DFT results

## HfAuIn (I4/mmm), (110) surface, 9.5 Å film
HSE06 results
remark: doubtful: it includes the strain energy of another functional's geometry
E$_{surf}$: 1.20 J m-2

## Sr2CuO2Se (P4/mmm), (111) surface
r²SCAN results
E$_{surf}$: 0.87 J m-2

## trigonal Bi$_{2}$La$_{3}$Se(10-13) surface (P-3m1, trigonal)
r2SCAN+rVV10 results
E$_{surf}$: 0.78 J m-2

## orthorhombic Ag$_{3}$Hf(011) surface (Pmmn, orthorhombic)
r²SCAN results
E$_{surf}$: 1.34 J m-2

## trigonal Co$_{2}$Ge$_{3}$(10-10) surface (P-3m1, trigonal)
r²SCAN results
E$_{surf}$: 0.75 J m-2

## arsenopyrite-type AsOsS(100) surface
r²SCAN results
E$_{surf}$: 1.52 J m-2

## tetragonal Ag$_{4}$Cu(110) surface (P4/nmm, tetragonal), film 8.1 angstroms in thickness
r2SCAN+D3(BJ) results
E$_{surf}$: 1.45 J m-2

## monoclinic BBaBiS$_{4}$(101) surface (C2/m, monoclinic)
r2SCAN+rVV10 results
E$_{surf}$: 0.38 J m-2

## LaNdMn2As2Te2 (Pmm2), (001) surface
r2SCAN+rVV10 results
E$_{surf}$: 0.46 J m-2

## orthorhombic Ba$_{6}$O$_{18}$Te$_{2}$Ti$_{3}$(100) surface (Immm, orthorhombic)
r²SCAN results
E$_{surf}$: 0.79 J m-2

## orthorhombic Ca$_{3}$Pt$_{2}$Si$_{2}$(100) surface (Pbcm, orthorhombic)
r²SCAN results
E$_{surf}$: 0.99 J m-2

## orthorhombic barium thorate (BaThO$_{3}$) (Pnma, orthorhombic), (110) face
r²SCAN results
E$_{surf}$: 0.85 J m-2

## orthorhombic Pd$_{5}$Tl$_{3}$(120) surface (Pbcm, orthorhombic)
r²SCAN results
E$_{surf}$: 0.92 J m-2

## monoclinic silver pyrosulfate (Ag$_{2}$S$_{2}$O$_{7}$) (C2/c, monoclinic), (100) face
r2SCAN+rVV10 results
E$_{surf}$: 0.34 J m-2

## orthorhombic B$_{2}$Mo$_{2}$Ru(010) surface (Pnnm, orthorhombic), terminated by B over Ru
r²SCAN results
E$_{surf}$: 2.88 J m-2

## tetragonal Cd$_{2}$Hg$_{2}$Se$_{5}$Zn(100) surface (I-4m2, tetragonal), film 8.5 angstroms in thickness
Stillinger-Weber (force field) results
E$_{surf}$: 0.70 J m-2

## BaZrGeO5 (C2/c), (110) surface, ending in O over Ba
r²SCAN results
E$_{surf}$: 0.97 J m-2

## monoclinic Cu$_{4}$Dy$_{2}$K$_{2}$S$_{9}$Sc$_{2}$(001) surface (C2/m, monoclinic), alternative termination
r²SCAN results
E$_{surf}$: 0.56 J m-2

## orthorhombic LaZn$_{4}$(101) surface (Cmcm, orthorhombic), terminated by Zn over LaZn$_{2}$
r²SCAN results
E$_{surf}$: 1.19 J m-2

## orthorhombic Sr$_{2}$Te$_{4}$Zr(201) surface (Pbam, orthorhombic), terminated by Sr over Te
r2SCAN+rVV10 results
E$_{surf}$: 0.38 J m-2

## MnFeGa2 (P4/mmm), (221) surface
r²SCAN results
E$_{surf}$: 1.49 J m-2

## orthorhombic GaGd(010) surface (Cmcm, orthorhombic)
r²SCAN results
E$_{surf}$: 0.83 J m-2

## monoclinic oxygen monofluoride (OF) (C2/c, monoclinic), (111) face
r2SCAN+rVV10 results
E$_{surf}$: 0.13 J m-2

## CaSc2Te4 (P2/m), (001) surface
r²SCAN results
E$_{surf}$: 0.46 J m-2